First-principles data

rhombohedral Co3Pt2Fe3 in R-3m, No. 166 / MACE-MPA-0 (machine-learned potential) / conventional cell volume (hexagonal axes, Z = 3) 311.0 Å³ / volume per atom 12.96 Å³
monoclinic MgV5O12 in C2, No. 5 / HSE12s / conventional cell volume 484.6 Å³ / number of atoms in the cell 36
monoclinic CuGeSSe in Pm, No. 6 / rev-vdW-DF2 / conventional cell volume 154.5 Å³ / number of atoms in the cell 8 / volume per atom 19.32 Å³
tetragonal Sn5SSe4 in I4/mmm, No. 139 / HSE06 / conventional cell volume 532.5 Å³ / number of formula units Z 2
sulvanite-type Cu3NbS4 / vdW-DF-cx / conventional cell volume 160.3 Å³ / number of atoms in the cell 8
tetragonal B2AsP in I-42d, No. 122 / r2SCAN+rVV10 / conventional cell volume (Z = 4) 201.1 Å³ / volume per atom 12.57 Å³
tetragonal SrCa2Y in P4/mmm, No. 123 / r2SCAN / conventional cell volume 172.3 Å³ / number of atoms in the cell 4 / volume per atom 43.08 Å³
rhombohedral Mo3N2 in R-3m, No. 166 / r2SCAN / conventional cell volume (hexagonal axes, Z = 3) 168.2 Å³
trigonal Pt4Cu5Al3 in P3m1, No. 156 / EAM (force field) / conventional cell volume (12 atoms) 157.0 Å³
tetragonal CaN2 in I4/mmm, No. 139 / r2SCAN / conventional cell volume 77.40 Å³ / number of formula units Z 2
monoclinic Mn2W in C2/m, No. 12 / PBEsol / conventional cell volume 150.1 Å³ / number of atoms in the cell 12
monoclinic YScTa2Ir4SbP3 in Pm, No. 6 / r2SCAN / conventional cell volume 224.2 Å³ / number of atoms in the cell 12 / volume per atom 18.68 Å³
rhombohedral Pb3Si4 in R-3m, No. 166 / r2SCAN / conventional cell volume (hexagonal axes, 42 atoms) 1190 Å³
Hf4AuN2S in P-6m2 / PBEsol / conventional cell volume 117.9 Å³ / number of atoms in the cell 8
Pd6AgAu3Sn2 in Cm / PBEsol / conventional cell volume (Z = 2) 387.6 Å³ / volume per atom 16.15 Å³
orthorhombic FeCoAl3 in Cmmm, No. 65 / r2SCAN / conventional cell volume (40 atoms) 482.8 Å³
rhombohedral CaNiCu2 in R3m, No. 160 / SOGGA / conventional cell volume (hexagonal axes) 203.6 Å³ / number of atoms in the cell 12
CoRuFe16 in C2/m / PBEsol / conventional cell volume (36 atoms) 363.2 Å³
antiperovskite Mg3NAs / r2SCAN / conventional cell volume 73.95 Å³ / number of atoms in the cell 5 / volume per atom 14.79 Å³
CrV2Te3 in P6322 / r2SCAN+rVV10 / conventional cell volume 273.2 Å³ / number of atoms in the cell 12
orthorhombic ordered AlAs0.25P0.75 in Pmm2, No. 25 / LDA / conventional cell volume 165.1 Å³ / number of atoms in the cell 8
rhombohedral ZnIn2O4 in R3m, No. 160 / r2SCAN+D3(BJ) / conventional cell volume (hexagonal axes, Z = 3) 271.7 Å³ / volume per atom 12.94 Å³
HfRuIrZn in F-43m / r2SCAN / conventional cell volume 244.3 Å³ / number of formula units Z 4
cubic Ca6SnSiNF in F-43m, No. 216 / HISS / conventional cell volume 904.5 Å³ / number of formula units Z 4
monoclinic YBiO4 in P2/c, No. 13 / MACE-MPA-0 (machine-learned potential) / conventional cell volume 166.3 Å³ / number of atoms in the cell 12
K2CdSiTe2Se2 in Fmm2 / r2SCANh / conventional cell volume (Z = 4) 984.6 Å³
tetragonal NiNb2O6 in P-42_1m, No. 113 / r2SCAN / conventional cell volume 204.0 Å³ / number of atoms in the cell 18
orthorhombic Cu5Sn in Cmmm, No. 65 / r2SCAN / conventional cell volume 157.8 Å³ / number of formula units Z 2
orthorhombic ZrTaTi2Si4 in Cmmm, No. 65 / PBEsol / conventional cell volume 246.4 Å³ / number of atoms in the cell 16
KErPo2 in P63/mmc / HSE06 / conventional cell volume (8 atoms) 304.3 Å³
Eu2Ni12As4P3 in P-6 / PBE+U / conventional cell volume 286.7 Å³ / number of atoms in the cell 21
tetragonal FeRh2Al3 in P4/mmm, No. 123 / PBEsol / conventional cell volume (Z = 1) 75.24 Å³